Calculated properties

At the r²SCAN level, Bi2O3 (P-421c) (remark: signs depend on the cell's orientation) shows a piezoelectric stress constant (e$_{14}$) of -0.47 C m⁻² and a piezoelectric stress constant (e$_{36}$) of -0.24 C m⁻².

At the r²SCAN level, Li$_2$AgSb (F$\bar{4}$3m) (remark: signs depend on the cell's orientation) shows a piezoelectric stress constant (e$_{14}$) of 0.04 C m⁻².

According to r²SCAN, CdBeS2 (Pna21) (remark: signs depend on the cell's orientation) has a piezoelectric stress constant (e$_{15}$) of 0.17 C m⁻², a piezoelectric stress constant (e$_{24}$) of 0.13 C m⁻², a piezoelectric stress constant (e$_{31}$) of 0.17 C m⁻², a piezoelectric stress constant (e$_{32}$) of 0.21 C m⁻² and a piezoelectric stress constant (e$_{33}$) of -0.25 C m⁻².

According to r²SCAN, CdZnS2 (P-4m2) (remark: signs depend on the cell's orientation) has a piezoelectric stress constant (e$_{15}$) of -0.26 C m⁻² and a piezoelectric stress constant (e$_{31}$) of -0.19 C m⁻².

According to r²SCAN+rVV10 and r²SCAN, La$_3$PSe$_6$ (Cmc2$_1$) (remark: signs depend on the cell's orientation) has a piezoelectric stress constant (e$_{15}$) of -0.03 C m⁻², a piezoelectric stress constant (e$_{24}$) of 0.01 C m⁻², a piezoelectric stress constant (e$_{31}$) of -0.01 C m⁻², a piezoelectric stress constant (e$_{32}$) of -0.08 C m⁻² and a piezoelectric stress constant (e$_{33}$) of 0.27 C m⁻².

At the r²SCAN+rVV10 and r²SCAN level, BaGeAs$_2$ (I$\bar{4}$2d) (remark: signs depend on the cell's orientation) shows a piezoelectric stress constant (e$_{14}$) of 0.18 C m⁻² and a piezoelectric stress constant (e$_{36}$) of 0.77 C m⁻².

At the r²SCAN level, Ba$_3$Sr$_9$Al$_4$O$_{16}$F$_4$ (P422) (remark: signs depend on the cell's orientation) shows a piezoelectric stress constant (e$_{14}$) of -0.06 C m⁻².

At the r²SCAN+rVV10 and r²SCAN level, ZnGa$_2$Te$_3$S (P1) (remark: signs depend on the cell's orientation) shows a piezoelectric stress constant (e$_{11}$) of -0.03 C m⁻², a piezoelectric stress constant (e$_{12}$) of 0.00 C m⁻², a piezoelectric stress constant (e$_{13}$) of 0.00 C m⁻², a piezoelectric stress constant (e$_{14}$) of -0.05 C m⁻², a piezoelectric stress constant (e$_{15}$) of -0.08 C m⁻² and a piezoelectric stress constant (e$_{16}$) of 0.00 C m⁻².

At the r²SCAN level, 3R β-CuSCN (R3m) (remark: signs depend on the cell's orientation) shows a piezoelectric stress constant (e$_{15}$) of 0.02 C m⁻², a piezoelectric stress constant (e$_{22}$) of 0.05 C m⁻², a piezoelectric stress constant (e$_{31}$) of -0.04 C m⁻² and a piezoelectric stress constant (e$_{33}$) of -0.07 C m⁻².

According to r²SCAN, Ca2SiB2O7 (P-421m) (remark: signs depend on the cell's orientation) has a piezoelectric stress constant (e$_{14}$) of 0.16 C m⁻² and a piezoelectric stress constant (e$_{36}$) of 0.15 C m⁻².

According to r²SCAN, Ag$_2$CdSiTeS$_3$ (Cm) (remark: signs depend on the cell's orientation) has a piezoelectric stress constant (e$_{11}$) of 0.01 C m⁻², a piezoelectric stress constant (e$_{12}$) of 0.07 C m⁻², a piezoelectric stress constant (e$_{13}$) of 0.00 C m⁻², a piezoelectric stress constant (e$_{15}$) of 0.29 C m⁻², a piezoelectric stress constant (e$_{24}$) of -0.26 C m⁻² and a piezoelectric stress constant (e$_{26}$) of -0.01 C m⁻².

According to r²SCAN, IrSiS (P21) (remark: signs depend on the cell's orientation) has a piezoelectric stress constant (e$_{34}$) of -0.13 C m⁻² and a piezoelectric stress constant (e$_{36}$) of 0.03 C m⁻².